Calculated properties

Ag5Cu [P4/mmm] by EAM (force field) => bulk modulus B0 110 GPa
InAlS3 [No. 161] by PET-OMAD-S (machine-learned potential) => bulk modulus B0 86 GPa
Mg2HgZn2O5 [No. 160] by MACE-MPA-0 (machine-learned potential) => bulk modulus B0 105 GPa
RuSiO4 [Cmmm] by BEEF-vdW => bulk modulus B0 249 GPa
Nb2Ru3Sn2 [No. 160] by MACE-MPA-0 (machine-learned potential) => bulk modulus B0 213 GPa
Sc4HfN5 [No. 71] by r2SCAN meta-GGA => bulk modulus B0 226 GPa
Ta2Ni3Se8 [Pbam] by r2SCAN meta-GGA => bulk modulus B0 32 GPa
SrCaPbZr3O9 [No. 62] by r2SCAN meta-GGA => bulk modulus B0 161 GPa
Ta8W [No. 139] by r2SCAN meta-GGA => bulk modulus B0 213 GPa
P2Se2O9 [Cc] by r2SCAN meta-GGA => bulk modulus B0 62 GPa
BaCu2BiSb [No. 129] by r2SCAN+rVV10 => bulk modulus B0 63 GPa
LuGaAl2S6 [No. 160] by MACE-MPA-0+D3(BJ) (machine-learned potential) => bulk modulus B0 62 GPa
HgGa2Se2 [No. 166] by r2SCAN+D4 => bulk modulus B0 24 GPa
double perovskite barium indium niobate by r2SCAN meta-GGA => bulk modulus B0 157 GPa
palladium metaarsenate [No. 53] by r2SCAN meta-GGA => bulk modulus B0 28 GPa
RhSbS [No. 29] by r2SCAN+rVV10 => bulk modulus B0 138 GPa
Ca12Te4O25 [No. 1] by r2SCAN meta-GGA => bulk modulus B0 107 GPa
C7H7IN2O3 [No. 2] by r2SCAN+rVV10 => bulk modulus B0 15 GPa
B2 NiGa [No. 221] by r2SCAN meta-GGA => bulk modulus B0 178 GPa
Ca2HFBrCl [I212121] by HSE06+D3(BJ) => bulk modulus B0 41 GPa
LuCu2O4 [I41/a] by r2SCAN+U => bulk modulus B0 182 GPa
Mn5CrO8 [No. 12] by r2SCAN+U => bulk modulus B0 160 GPa
Co2Ag2Cu3 [C2/m] by EAM (force field) (remark: doubtful: it relaxed to a cell whose proportions differ from the given one's by over 8%) => bulk modulus B0 124 GPa
YIr3Ga2 [No. 191] by r2SCAN meta-GGA => bulk modulus B0 195 GPa